Computed values

- SnGe5SeTe5 (space group Cm): r²SCAN conventional cell volume 676.5 Å³, number of formula units Z 2, volume per atom 28.19 Å³
- WIrAl (space group F-43m): r²SCAN unit cell volume 206.5 Å³, number of atoms in the cell 12, volume per atom 17.21 Å³
- Ge2SnTe4 (space group C2/m): SevenNet-0 (machine-learned potential) volume of the conventional unit cell 443.6 Å³, number of atoms in the cell 14, volume per atom 31.69 Å³
- In4Se3S (space group P3m1): PBE+D3(BJ) conventional cell volume 228.3 Å³, number of formula units Z 1, volume per atom 28.53 Å³
- Bi2Sb3Te5 (space group Pm): r2SCAN+U+rVV10 unit cell volume 329.2 Å³, number of atoms in the cell 10, volume per atom 32.92 Å³
- Ti3CN2 (space group Cmcm): GGA-PBEsol unit cell volume 228.5 Å³, number of atoms in the cell 24
- ZrO2 (space group P-3m1): r2SCAN+rVV10 unit cell volume (3 atoms) 42.00 Å³
- TaRuN (space group P4/nmm): GGA-PBEsol cell volume V (6 atoms) 70.76 Å³
- fcc Ca: MACE-MPA-0 (machine-learned potential) unit cell volume 170.5 Å³, number of atoms in the cell 4
- InHf4N (space group P2/m): GGA-PBEsol unit cell volume (Z = 2) 219.6 Å³
- alpha-MoMnO4: MS2 unit-cell volume (Z = 8) 676.8 Å³, volume per atom 14.10 Å³
- Ni2MgLa6 (space group Immm): r²SCAN unit cell volume (36 atoms) 1080 Å³
- MnCuCl6 (space group C2/m): r2SCAN+U+rVV10 unit cell volume (16 atoms) 371.2 Å³
- AlRbO2 (space group Fd-3m): r²SCAN unit cell volume 517.8 Å³, number of formula units Z 8, volume per atom 16.18 Å³
- HgCdSeTe (space group R3m): r²SCAN unit-cell volume (hexagonal axes) 387.7 Å³, number of formula units Z 3
- Al3HoC3 (space group P63/mmc): GGA-PBE unit cell volume (14 atoms) 176.0 Å³
- IrNiTa (space group Pnma): r²SCAN unit cell volume (12 atoms) 171.6 Å³
- AgCa2 (space group P-62m): r²SCAN cell volume V (9 atoms) 276.2 Å³
- Al2In2PSb3 (space group Pmm2): GGA-PBEsol volume of the unit cell 234.3 Å³, number of formula units Z 1
- Ni2CeKAs2 (space group P-3m1): GGA-PBE volume of the unit cell 131.4 Å³, number of formula units Z 1
- HgBaAsH (space group P4/nmm): HSE (remark: doubtful: it relaxed to a cell whose proportions differ from the given one's by over 8%) unit cell volume (Z = 2) 184.7 Å³
- SnPb4Se5 (space group C2/m): r²SCAN unit cell volume (Z = 2) 580.9 Å³, volume per atom 29.04 Å³
- Mn3ZnTe4 (space group P4/nmm): r2SCAN+rVV10 unit cell volume 454.4 Å³, number of atoms in the cell 16
- Al4Ag (space group I4/mmm): r²SCAN volume of the conventional unit cell 161.7 Å³, number of atoms in the cell 10
- Mg2La2CuAgP4 (space group Cm): HSE12 unit-cell volume 427.7 Å³, number of formula units Z 2
- ZrHfSc6O2 (space group Cm): GGA-PBEsol conventional cell volume 366.9 Å³, number of formula units Z 2, volume per atom 18.35 Å³
- Ir3Fe (space group Cmcm): PET-OMat-S (machine-learned potential) unit-cell volume (16 atoms) 222.0 Å³, volume per atom 13.87 Å³
- Ba3Ga2O6 (space group I4/mmm): r²SCAN cell volume V 339.8 Å³, number of atoms in the cell 22
- SnGeF8 (space group C2/m): MACE-MPA-0+D3(BJ) (machine-learned potential) cell volume 276.5 Å³, number of formula units Z 2
- Ni5Ta (space group C2/m): MACE-MPA-0 (machine-learned potential) cell volume (12 atoms) 143.4 Å³, volume per atom 11.95 Å³
- Sn2CaSrO6 (space group P4/mmm): DFT-LDA unit cell volume 128.3 Å³, number of formula units Z 1
- Nb2CrCo (space group P4/mmm): PET-OMat-S (machine-learned potential) cell volume V 58.68 Å³, number of formula units Z 1